Calculated properties

We ran r2SCAN+rVV10 on NaAuI6 (P-1) and found that its average QTAIM charge of Na is 0.87 e, its average QTAIM charge of Au is 0.12 e and its average QTAIM charge of I is -0.16 e.
When monoclinic CoRu3As8 (No. 10) is calculated with DFT-r2SCAN, the shear modulus G is 114 GPa, the E-modulus is 276 GPa, the transverse contraction ratio is 0.21, the calculated density is 8.07 g/cm³, the K is 154 GPa and the universal anisotropy index A^U is 0.50.
When electron carriers in monoclinic CaP7 (No. 14) is calculated with HSE06 with spin–orbit coupling, the absolute Seebeck coefficient S(T = 300 K) at doping level N = 1e+18 cm⁻³ is -495 μV/K, the absolute Seebeck coefficient S(T = 300 K) at doping level N = 1e+19 cm⁻³ is -300 μV/K, the absolute Seebeck coefficient S(T = 300 K) at doping level N = 1e+20 cm⁻³ is -127 μV/K and the absolute Seebeck coefficient S(T = 300 K) at doping level N = 1e+21 cm⁻³ is -40 μV/K.
When monoclinic C10H12IN3O6S (No. 11) is calculated with r2SCAN+rVV10 shifted to the HSE06 gap, the RI at 589 nm (along b) is 1.64, the RI at 589 nm (vibration direction 36° from a) is 1.96 and the n (λ = 589 nm, E at 18° to c) is 2.15.